Q: What does rev-vdW-DF2 give for WAsBr (space group P-6m2, #187)?
A: The unit cell volume (6 atoms) is 119.0 Å³.

Q: What does PET-MAD-S 1.6 (machine-learned potential) give for NbAs2 (niobium diarsenide) (space group C2/m, #12)?
A: The conventional cell volume (12 atoms) is 220.4 Å³.

Q: What does GGA-PBEsol give for Hf3ZrS8 (space group P-42m, #111)?
A: The cell volume is 236.6 Å³ and the number of formula units Z is 1.

Task: estimate the r²SCAN result for tetragonal diiron boride.
Answer: cell volume (12 atoms) 109.8 Å³ and volume per atom 9.150 Å³

Task: estimate the GGA-PBE result for Lu3Co6Si2 (space group Im-3m).
Answer: cell volume 639.8 Å³ and number of atoms in the cell 44

Q: What does r²SCAN give for In4NPSb2 (space group P3m1, #156)?
A: The unit cell volume is 219.2 Å³ and the number of atoms in the cell is 8.

Task: estimate the BLYP result for Ba2CuTeO6 (space group C2/m, #12) (remark: it relaxed far from the starting structure).
Answer: unit cell volume 644.0 Å³ and number of atoms in the cell 40

Q: What does r2SCAN+rVV10 give for Y2Cu2Ag (space group P4/mbm, #127)?
A: The volume of the unit cell (10 atoms) is 200.3 Å³.

Q: What does r2SCAN+D3(BJ) give for C30H16N9 (space group P-1)?
A: The unit cell volume (Z = 2) is 1226 Å³.

Q: What does GGA-PBE give for B2 AlIr?
A: The volume of the conventional unit cell (2 atoms) is 27.37 Å³.

Task: estimate the HISS result for La5LuIn2N2 (space group I4/mmm, #139).
Answer: volume of the conventional unit cell (20 atoms) 520.5 Å³

Q: What does GGA-PBEsol give for GeSi3O8 (space group Immm, #71)?
A: The cell volume V is 196.9 Å³ and the number of formula units Z is 2.

Q: What does WC give for MgPb2SSe2 (space group P3m1, #156)?
A: The cell volume V is 151.4 Å³, the number of atoms in the cell is 6 and the volume per atom is 25.23 Å³.

Task: estimate the r²SCAN result for Nb4Rh (space group R-3m, #166).
Answer: unit cell volume (hexagonal axes) 255.7 Å³ and number of atoms in the cell 15

Q: What does BEEF-vdW give for AgIn2NiBi2 (space group F222)?
A: The volume of the unit cell is 581.4 Å³, the number of atoms in the cell is 24 and the volume per atom is 24.22 Å³.

Task: estimate the PET-OMAD-S (machine-learned potential) result for TlAlBi2 (space group P4/mmm, #123).
Answer: cell volume (4 atoms) 109.5 Å³

Q: What does r²SCAN give for KLi2VO4 (space group I-42m, #121)?
A: The unit-cell volume is 199.0 Å³ and the number of formula units Z is 2.

Q: What does PET-MAD-S 1.6 (machine-learned potential) give for CuInS2 (space group C2/m)?
A: The cell volume V (8 atoms) is 141.6 Å³.

Q: What does r²SCAN give for Cs(UO2)2(C2O4)2(OH)·H2O (space group P21/m, #11)?
A: The cell volume V is 720.5 Å³ and the number of formula units Z is 2.

Q: What does GGA-PBEsol give for Ba2SrAl2As4 (space group C2/m, #12)?
A: The unit cell volume (18 atoms) is 492.8 Å³.

Q: What does r2SCAN+rVV10 give for Na3SrAu (space group P4mm, #99)?
A: The volume of the unit cell is 328.9 Å³, the number of atoms in the cell is 10 and the volume per atom is 32.89 Å³.

Q: What does GGA-PBEsol give for FeRu (space group R-3m) (remark: not the ground state)?
A: The unit cell volume (hexagonal axes, 6 atoms) is 72.99 Å³.

Q: What does r2SCAN+rVV10 give for MgSc2Te2Br4 (space group C2/m, #12)?
A: The unit cell volume (Z = 2) is 530.3 Å³.

Task: estimate the r²SCAN result for LaMgNi2Ge2 (space group P-3m1).
Answer: cell volume 105.9 Å³ and number of formula units Z 1

Q: What does PBE+D3(BJ)+U give for NaCuSe (space group P4/nmm, #129)?
A: The unit cell volume is 108.4 Å³ and the number of formula units Z is 2.

Q: What does r2SCAN+rVV10 give for CsFeTe2 (space group I-4m2, #119)?
A: The volume of the unit cell is 280.2 Å³, the number of atoms in the cell is 8 and the volume per atom is 35.03 Å³.

Q: What does GGA-PBEsol give for BaPbBr6 (space group R-3m, #166)?
A: The unit cell volume (hexagonal axes) is 821.3 Å³ and the number of formula units Z is 3.

Task: estimate the SevenNet-0 (machine-learned potential) result for MnB2 (manganese diboride) (space group P6/mmm, #191) (remark: not the ground state).
Answer: conventional cell volume (Z = 1) 22.45 Å³ and volume per atom 7.482 Å³

Q: What does GGA-PBEsol give for ZrMn4Cu (space group F-43m)?
A: The unit cell volume (Z = 4) is 299.0 Å³.

Task: estimate the PET-OMAD-S (machine-learned potential) result for SnPbSSe (space group R3m).
Answer: unit cell volume (hexagonal axes, 12 atoms) 311.8 Å³

Task: estimate the rev-vdW-DF2 result for BaPtInSn2 (space group Imm2, #44).
Answer: unit cell volume 282.4 Å³ and number of atoms in the cell 10

Q: What does r²SCAN give for MoO (space group P-1)?
A: The cell volume V is 188.0 Å³ and the number of formula units Z is 8.